First-principles data

monoclinic PbSnZn2Te4 (C2/m) by MACE-MPA-0 (machine-learned potential) (remark: doubtful: it relaxed to a cell whose proportions differ from the given one's by over 8%) => unit-cell volume (16 atoms) 476.6 Å³
zinc blende GaN by SevenNet-0 (machine-learned potential) => unit-cell volume 93.93 Å³, number of formula units Z 4
ScGe2NbO6 (Amm2) by DFT-r2SCAN => unit-cell volume 272.1 Å³, number of atoms in the cell 20
ZnAl2GeAs4 (P-42m) by DFT-r2SCAN => unit-cell volume 181.7 Å³, number of formula units Z 1
tetragonal CdHgSe2 (P-4m2) by DFT (LDA) => unit-cell volume 111.4 Å³, number of formula units Z 1
monoclinic CdHgZn2S4 (Cm) by DFT-PBEsol => unit-cell volume 352.3 Å³, number of formula units Z 2
MgSnBi2 (I-42d) by r²SCAN+rVV10 => unit-cell volume (Z = 4) 593.9 Å³
triclinic HfZr3Nb (P-1) by DFT-PBEsol => unit-cell volume 210.6 Å³, number of formula units Z 2
cubic ZrGa3 (Pm-3m) by DFT-r2SCAN => unit-cell volume 68.51 Å³, number of formula units Z 1
tetragonal HfTiGe2O8 (I-4) by MACE-MPA-0 (machine-learned potential) => unit-cell volume 243.5 Å³, number of formula units Z 2
tetragonal RbInTe2 (I4/mcm) by r²SCAN+rVV10 => unit-cell volume (Z = 4) 574.6 Å³, volume per atom 35.91 Å³
monoclinic CoNbO4 (C2/m) by r²SCAN+U => unit-cell volume 282.2 Å³, number of formula units Z 4, volume per atom 11.76 Å³
tetragonal In2AsSb (P-4m2) by DFT (LDA) => unit-cell volume (8 atoms) 245.0 Å³
monoclinic Ag2NiRhF8 (P2/m) by DFT-r2SCAN => unit-cell volume 165.5 Å³, number of atoms in the cell 12
monoclinic La4In2O9 (P2_1/c) by DFT-r2SCAN => unit-cell volume (60 atoms) 1057 Å³
monoclinic Ca8IrPd2 (Cm) by DFT-r2SCAN => unit-cell volume 670.1 Å³, number of atoms in the cell 22
Ta2Nb4SbS7 (Pm) by DFT-r2SCAN => unit-cell volume (14 atoms) 290.8 Å³
tetragonal Ta3VO8 (I-42m) by HISS => unit-cell volume (24 atoms) 243.1 Å³
rhombohedral Pd3S2 (R32) by SCAN => unit-cell volume (hexagonal axes, Z = 3) 254.2 Å³, volume per atom 16.95 Å³
rhombohedral InGaSe2 (R3m) by MACE-MPA-0+D3(BJ) (machine-learned potential) => unit-cell volume (hexagonal axes) 330.9 Å³, number of atoms in the cell 12
monoclinic Cr2TiO5 (C2/c) by r²SCAN+U => unit-cell volume (Z = 4) 326.4 Å³, volume per atom 10.20 Å³
rhombohedral Co(ClO4)2 (R-3) by DFT-r2SCAN => unit-cell volume (hexagonal axes, 33 atoms) 442.2 Å³
hexagonal V9Re4As (P6_3/mmc) by DFT-PBE => unit-cell volume 416.9 Å³, number of formula units Z 2, volume per atom 14.89 Å³
orthorhombic Rh3Be5Si (Amm2) by DFT-r2SCAN => unit-cell volume 189.2 Å³, number of formula units Z 2
tetragonal MgCr2Pd9 (I4/mmm) by DFT-r2SCAN (remark: not the ground state) => unit-cell volume (Z = 4) 714.5 Å³, volume per atom 14.89 Å³
cubic Laves phase Au2Na by DFT-PBEsol => unit-cell volume 482.1 Å³, number of formula units Z 8, volume per atom 20.09 Å³
NbS2Cl2 (C2/m) by HSE06+D3 => unit-cell volume (Z = 4) 412.0 Å³
orthorhombic NaSn2N3 (Cmc2_1) by r²SCAN+rVV10 => unit-cell volume (24 atoms) 372.0 Å³, volume per atom 15.50 Å³
NaRhP2O7 (P21) by DFT-r2SCAN => unit-cell volume 260.9 Å³, number of formula units Z 2
HfS2 (Pbca) by DFT-r2SCAN => unit-cell volume (24 atoms) 471.8 Å³, volume per atom 19.66 Å³
tetragonal CaRhGa (P4/nmm) by MACE-MPA-0 (machine-learned potential) => unit-cell volume 127.8 Å³, number of atoms in the cell 6
tetragonal Hf3Au2 (I4/mmm) by optB86b-vdW => unit-cell volume (Z = 2) 197.3 Å³